Calculated properties

Task: estimate the r2SCAN+U result for CrP4O12 (space group #4).
Answer: unit cell volume (34 atoms) 488.6 Å³ and volume per atom 14.37 Å³

Q: What does DFT-LDA give for BaZn (space group #221)?
A: The unit cell volume is 59.70 Å³ and the number of atoms in the cell is 2.

Task: estimate the r²SCAN result for HfNi2Si2 (space group I4/mmm).
Answer: unit cell volume 133.4 Å³ and number of atoms in the cell 10

Task: estimate the r2SCAN+rVV10 result for BaAg4Te3 (space group Cmcm).
Answer: unit cell volume (Z = 4) 885.1 Å³ and volume per atom 27.66 Å³

Q: What does N12 give for GaAs (space group P63/mmc)?
A: The unit cell volume (4 atoms) is 73.10 Å³.

Q: What does r²SCAN give for La3TiSb5 (space group #193)?
A: The unit cell volume (Z = 2) is 505.7 Å³.

Q: What does PET-OMat-S (machine-learned potential) give for InGa2Al3N6 (space group Cm)?
A: The unit cell volume is 283.6 Å³ and the number of atoms in the cell is 24.

Task: estimate the r²SCAN result for V12Cu3Ga4AlN4 (space group #146).
Answer: unit cell volume (hexagonal axes, Z = 3) 827.3 Å³ and volume per atom 11.49 Å³

Task: estimate the GGA-PBEsol result for MgCdAl4O8 (space group #216).
Answer: unit cell volume (56 atoms) 564.5 Å³ and volume per atom 10.08 Å³

Q: What does PET-OMAD-S (machine-learned potential) give for quartz (SiO2) (space group #152)?
A: The unit cell volume is 116.0 Å³, the number of formula units Z is 3 and the volume per atom is 12.89 Å³.

Task: estimate the MACE-MPA-0 (machine-learned potential) result for SnGe (space group #160).
Answer: unit cell volume (hexagonal axes) 883.5 Å³ and number of formula units Z 15

Task: estimate the MACE-MPA-0 (machine-learned potential) result for Cs2CuBiBr6 (space group #225).
Answer: unit cell volume (Z = 4) 1417 Å³